Calculated properties

Within r2SCAN with spin–orbit coupling, RhPd6Cu (space group P4/mmm) is found to have a magnetic anisotropy constant of 0.80 MJ/m³, a magnetic anisotropy energy of 0.58 meV per magnetic atom, a magnetic anisotropy field of 5.6 T, a magnetic hardness parameter of 2.80, a bound on the energy product of 25 kJ/m³ and a spin magnetisation of 0.36 T.
Within r2SCAN, Ba2CaTeO6 (space group Fm-3m) is found to have an elastic constant (C11) of 229 GPa, an elastic constant (C12) of 61.9 GPa and an elastic constant (C44) of 64.4 GPa.
Within r2SCAN+U, A-site-ordered perovskite YCu3Co4O12 is found to have a volume of 8.9 Å³/atom.
RbAgHgSe2 (space group I-4m2) (on the lattice of RbAgHgTe2) was studied in HSE06, where its calculated band gap equals 0.80 eV.
The (101) surface of Fe3Co4Si (space group I4/mmm) (ending in half a plane of Si over Co) was studied in r2SCAN, where its moment within spheres of topmost atoms (Fe) equals 3.17 μB.
Within r2SCAN, YScPt2Ga2 (space group P-3m1) is found to have a superconducting gap of 0.19 meV, a gap spread of 43 %, a London penetration depth of 49 nm, a coherence length of 450 nm, a Sommerfeld coefficient with phonon enhancement of 10 mJ/(K² mol of formula units) and a states of both spins at Fermi level of 0.45 per eV per atom.
Within r2SCAN, Ni5RuPt6 (space group Immm) is found to have a resistivity times mean free path along worst axis of 10.9 ×10⁻¹⁶ Ω m² and a spin polarisation of current of 15 %.
ordered CdSn0.5Si0.5P2 (space group I-42m) was studied in r2SCAN, where its volume equals 23.3 Å³/atom.
Within r2SCAN, MgPdZn2 (space group I4/mmm) is found to have a formation energy of -0.44 eV/atom.
Within r2SCAN, Pd2Ti4N3 (space group P-3m1) is found to have a shear modulus of 103 GPa and a Young's modulus of 267 GPa.
Within r2SCAN+U, Rb3K3PuBr8 (space group R-3m) is found to have an electrons per atom (filled shells, Rb 4p) of 6.0, a band centre from the valence band top (filled shells, Rb 4p) of -13.27 eV, an electrons per atom (filled shells, K 3p) of 5.8, a band centre from the valence band top (filled shells, K 3p) of -15.96 eV, an electrons per atom (filled shells, Pu 6d) of 1.0 and a band centre from the valence band top (filled shells, Pu 6d) of -5.28 eV.
Cs2AgNbS4 (space group Fddd) was studied in HSE06, where its electronic permittivity equals 3.82, its refractive index equals 1.96, its birefringence equals 0.252, its reflectance below the gap equals 0.104 and its electronic polarisability equals 29.4 Å³ per formula unit.
Ta2Ni9Ga (space group P4/mmm) was studied in r2SCAN, where its interband ε2 (0.5 eV) equals 22, its interband ε2 (0.75 eV) equals 28, its interband ε2 (1 eV) equals 42, its interband ε2 (1.25 eV) equals 49, its interband ε2 (1.5 eV) equals 60 and its interband ε2 (2 eV) equals 34.
Within r2SCAN, ScZr2C2 (space group Immm) is found to have a nearest neighbours (Zr–C) of 2.25 Å and a nearest neighbours (Sc–C) of 2.39 Å.
Within r2SCAN, Sr2Mg12Sn7 (space group P-3) is found to have an elastic constant (C15) of 2.1 GPa.
BaBiF6 (space group R-3m) was studied in r2SCAN, where its energy above hull equals 97 meV/atom, its cohesive energy equals 4.15 eV/atom, its density equals 5.83 g/cm³ and its formation energy with spin-orbit coupling equals -2.878 eV/atom.